DFT results

PtFr2H4 in I4/mmm by r²SCAN+rVV10 => electron DOS effective mass 0.83 m₀, 300 K effective density of conduction-band states N_C 1.9e+19 cm^-3, energy separation between the two lowest conduction bands 1.24 eV, effective mass (holes) 6.0 m₀, valence band DOS mass 11 m₀, valence band effective density of states N_v at 300 K 8.6e+20 cm^-3
AlTeBr in C2/m by r²SCAN+rVV10 => electron DOS effective mass 0.85 m₀, 300 K effective density of conduction-band states N_C 2e+19 cm^-3, energy separation between the two lowest conduction bands 1.25 eV, effective mass (holes) 0.91 m₀, valence band DOS mass 1.6 m₀, valence band effective density of states N_v at 300 K 4.9e+19 cm^-3
GdTlK2I6 in C2 by r²SCAN+rVV10 => electron DOS effective mass 27 m₀, 300 K effective density of conduction-band states N_C 3.4e+21 cm^-3, CB1–CB2 separation within the CBM spin channel 0.03 eV, energy separation to the opposite-spin conduction band minimum 0.86 eV, effective mass (holes) 2.8 m₀, valence band DOS mass 4.0 m₀
K3CmSi2O7 in P6_3/mmc by r²SCAN => electron DOS effective mass 0.38 m₀, 300 K effective density of conduction-band states N_C 5.9e+18 cm^-3, CB1–CB2 separation within the CBM spin channel 0.51 eV, energy separation to the opposite-spin conduction band minimum 0.06 eV, effective mass (holes) 6.4 m₀, valence band DOS mass 7.5 m₀
C14H17BF2N4 in P-1 by r²SCAN+rVV10 => electron DOS effective mass 5.2 m₀, 300 K effective density of conduction-band states N_C 3e+20 cm^-3, energy separation between the two lowest conduction bands 0.02 eV, effective mass (holes) 3.1 m₀, valence band DOS mass 8.2 m₀, valence band effective density of states N_v at 300 K 5.9e+20 cm^-3
Au2HgO4 in I4_1/a by r²SCAN => electron DOS effective mass 0.36 m₀, 300 K effective density of conduction-band states N_C 5.4e+18 cm^-3, energy separation between the two lowest conduction bands 0.40 eV, effective mass (holes) 1.9 m₀, valence band DOS mass 2.0 m₀, valence band effective density of states N_v at 300 K 6.9e+19 cm^-3
YPb2TlBr8 in P2/m by r²SCAN+rVV10 => electron DOS effective mass 1.8 m₀, 300 K effective density of conduction-band states N_C 6.2e+19 cm^-3, energy separation between the two lowest conduction bands 0.17 eV, effective mass (holes) 1.0 m₀, valence band DOS mass 2.0 m₀, valence band effective density of states N_v at 300 K 7.1e+19 cm^-3
chromium(VI) oxide in Amm2 by r²SCAN+rVV10 => electron DOS effective mass 2.3 m₀, 300 K effective density of conduction-band states N_C 8.5e+19 cm^-3, energy separation between the two lowest conduction bands 0.53 eV, effective mass (holes) 2.2 m₀, valence band DOS mass 5.0 m₀, valence band effective density of states N_v at 300 K 2.8e+20 cm^-3
SrNa2P4O12 in P4/nbm by r²SCAN => electron DOS effective mass 0.51 m₀, 300 K effective density of conduction-band states N_C 9.1e+18 cm^-3, energy separation between the two lowest conduction bands 1.45 eV, effective mass (holes) 2.6 m₀, valence band DOS mass 2.3 m₀, valence band effective density of states N_v at 300 K 8.7e+19 cm^-3